DFT results

[r²SCAN] lanthanum palladium oxide La3PdO6 [R-3]: elastic constant (C11) = 240 GPa, elastic constant (C12) = 113 GPa, elastic constant (C13) = 90.7 GPa, elastic constant (C33) = 169 GPa, elastic constant (C44) = 48.1 GPa, elastic constant (C14) = 3.8 GPa
[r²SCAN] nickel phosphide NiP4 [P2_1/c]: elastic constant (C44) = 73.0 GPa, elastic constant (C55) = 74.6 GPa, elastic constant (C66) = 49.9 GPa, elastic constant (C15) = -14.3 GPa, elastic constant (C25) = 1.7 GPa, elastic constant (C35) = -23.2 GPa
[r²SCAN] La8CuZn2 intermetallic [C2/m]: elastic constant (C44) = 20.4 GPa, elastic constant (C55) = 7.9 GPa, elastic constant (C66) = 19.1 GPa, elastic constant (C15) = 0.2 GPa, elastic constant (C25) = -4.3 GPa, elastic constant (C35) = -2.7 GPa
[r²SCAN] Pt7AlSi2 [I4/mmm]: elastic constant (C11) = 320 GPa, elastic constant (C12) = 212 GPa, elastic constant (C13) = 180 GPa, elastic constant (C33) = 333 GPa, elastic constant (C44) = 69.8 GPa, elastic constant (C66) = 136 GPa
[r²SCAN] Na2H4Te2O7 [P-1]: elastic constant (C44) = 13.3 GPa, elastic constant (C55) = 20.5 GPa, elastic constant (C66) = 14.6 GPa, elastic constant (C14) = -6.2 GPa, elastic constant (C15) = 3.1 GPa, elastic constant (C16) = -3.5 GPa
[r2SCAN+rVV10] TlC6OF5 [P-1]: elastic constant (C45) = -1.3 GPa, elastic constant (C46) = -2.5 GPa, elastic constant (C56) = 0.6 GPa
[r²SCAN] CaLaNi8C2 [P6/mmm]: elastic constant (C11) = 223 GPa, elastic constant (C12) = 148 GPa, elastic constant (C13) = 93.0 GPa, elastic constant (C33) = 300 GPa, elastic constant (C44) = 61.7 GPa
[r²SCAN] Ca2Ag2In3 intermetallic [C2/m]: elastic constant (C11) = 77.5 GPa, elastic constant (C12) = 33.6 GPa, elastic constant (C13) = 34.0 GPa, elastic constant (C22) = 90.5 GPa, elastic constant (C23) = 46.5 GPa, elastic constant (C33) = 83.6 GPa
[r2SCAN+rVV10] cadmium iodide CdI3 [C2]: elastic constant (C11) = 24.1 GPa, elastic constant (C12) = 4.9 GPa, elastic constant (C13) = 6.7 GPa, elastic constant (C22) = 21.2 GPa, elastic constant (C23) = 8.5 GPa, elastic constant (C33) = 11.7 GPa
[r²SCAN] Mn3PdAl4 intermetallic [Pmmm]: elastic constant (C44) = 62.9 GPa, elastic constant (C55) = 107 GPa, elastic constant (C66) = 115 GPa
[r2SCAN+rVV10 and r2SCAN] YAsS3 [Ama2]: elastic constant (C44) = 28.0 GPa, elastic constant (C55) = 8.6 GPa, elastic constant (C66) = 12.7 GPa
[r²SCAN] ZrCoNi intermetallic [Imma]: elastic constant (C44) = 91.5 GPa, elastic constant (C55) = 73.0 GPa, elastic constant (C66) = 60.5 GPa
[r²SCAN] calcium zinc arsenide Ca2ZnAs2 [Ibam]: elastic constant (C44) = 31.4 GPa, elastic constant (C55) = 39.5 GPa, elastic constant (C66) = 33.9 GPa
[r²SCAN] praseodymium boride PrB6 [Pm-3m]: elastic constant (C11) = 483 GPa, elastic constant (C12) = 30.8 GPa, elastic constant (C44) = 81.4 GPa [lab value: C11 471 GPa (single crystal, 200 K, ultrasonic), C44 67 GPa (single crystal, 200 K, ultrasonic)]
[r²SCAN] Sr2Rh2Al intermetallic [Immm]: elastic constant (C44) = 19.7 GPa, elastic constant (C55) = 25.2 GPa, elastic constant (C66) = 38.1 GPa
[r²SCAN] Cu3TeS3F [R3m]: elastic constant (C11) = 108 GPa, elastic constant (C12) = 49.4 GPa, elastic constant (C13) = 45.5 GPa, elastic constant (C33) = 107 GPa, elastic constant (C44) = 13.2 GPa, elastic constant (C14) = -6.9 GPa
[r²SCAN] Sc13Zr3 [Amm2]: elastic constant (C11) = 120 GPa, elastic constant (C12) = 31.4 GPa, elastic constant (C13) = 42.8 GPa, elastic constant (C22) = 112 GPa, elastic constant (C23) = 32.2 GPa, elastic constant (C33) = 118 GPa
[r²SCAN] ScPt4Zn3 intermetallic [I4/mmm]: elastic constant (C11) = 254 GPa, elastic constant (C12) = 155 GPa, elastic constant (C13) = 150 GPa, elastic constant (C33) = 249 GPa, elastic constant (C44) = 85.3 GPa, elastic constant (C66) = 116 GPa
[r²SCAN] Ca2AgAl7 intermetallic [P4mm]: elastic constant (C11) = 108 GPa, elastic constant (C12) = 47.6 GPa, elastic constant (C13) = 34.9 GPa, elastic constant (C33) = 151 GPa, elastic constant (C44) = 49.7 GPa, elastic constant (C66) = 40.4 GPa
[r2SCAN+U] lanthanum titanium oxide LaTi3O7 [P2_1/m]: elastic constant (C46) = -13.6 GPa
[r²SCAN] hafnium iron boride HfFe3B2 [P6/mmm]: elastic constant (C11) = 445 GPa, elastic constant (C12) = 144 GPa, elastic constant (C13) = 157 GPa, elastic constant (C33) = 320 GPa, elastic constant (C44) = 131 GPa
[r2SCAN+rVV10] La6SbP2S3 [C2/m]: elastic constant (C11) = 169 GPa, elastic constant (C12) = 27.5 GPa, elastic constant (C13) = 30.6 GPa, elastic constant (C22) = 134 GPa, elastic constant (C23) = 71.6 GPa, elastic constant (C33) = 127 GPa
[r²SCAN] TiRhZnIn [F-43m]: elastic constant (C11) = 152 GPa, elastic constant (C12) = 149 GPa, elastic constant (C44) = 57.6 GPa
[r2SCAN+rVV10] C10H14Cl2CoN2O2 [P-1]: elastic constant (C44) = 5.9 GPa, elastic constant (C55) = 9.0 GPa, elastic constant (C66) = 7.2 GPa, elastic constant (C14) = 1.0 GPa, elastic constant (C15) = -2.8 GPa, elastic constant (C16) = 0.4 GPa
[r2SCAN+U] CoSn(PO4)2 [P2_1/m]: elastic constant (C44) = 48.2 GPa, elastic constant (C55) = 43.2 GPa, elastic constant (C66) = 33.7 GPa, elastic constant (C15) = 2.7 GPa, elastic constant (C25) = 0.6 GPa, elastic constant (C35) = 13.0 GPa
[r²SCAN] yttrium iridium silicide YIr3Si2 [Imma]: elastic constant (C44) = 137 GPa, elastic constant (C55) = 92.5 GPa, elastic constant (C66) = 90.5 GPa
[r²SCAN] Sc2Pd2GaAl3 intermetallic [Cm]: elastic constant (C46) = 1.7 GPa
[r2SCAN+U] Mg2VWO6 [P1]: elastic constant (C24) = 3.6 GPa, elastic constant (C25) = -3.8 GPa, elastic constant (C26) = 0.8 GPa, elastic constant (C34) = 6.0 GPa, elastic constant (C35) = 0.4 GPa, elastic constant (C36) = -0.1 GPa
[r²SCAN] La2Pd4GeAs3 [P-4m2]: elastic constant (C11) = 161 GPa, elastic constant (C12) = 84.7 GPa, elastic constant (C13) = 100 GPa, elastic constant (C33) = 163 GPa, elastic constant (C44) = 42.1 GPa, elastic constant (C66) = 33.3 GPa
[r2SCAN+U] gallium chromium molybdenum oxide GaCrMoO6 [P4_2nm]: elastic constant (C11) = 286 GPa, elastic constant (C12) = 202 GPa, elastic constant (C13) = 148 GPa, elastic constant (C33) = 452 GPa, elastic constant (C44) = 111 GPa, elastic constant (C66) = 210 GPa
[r²SCAN] strontium praseodymium scandium oxide SrPr2Sc2O7 [I4/mmm]: elastic constant (C11) = 264 GPa, elastic constant (C12) = 75.3 GPa, elastic constant (C13) = 105 GPa, elastic constant (C33) = 267 GPa, elastic constant (C44) = 65.7 GPa, elastic constant (C66) = 71.9 GPa
[r²SCAN] La4Rh2Ag5 intermetallic [P2/m]: elastic constant (C11) = 96.0 GPa, elastic constant (C12) = 48.7 GPa, elastic constant (C13) = 52.8 GPa, elastic constant (C22) = 88.5 GPa, elastic constant (C23) = 54.8 GPa, elastic constant (C33) = 80.8 GPa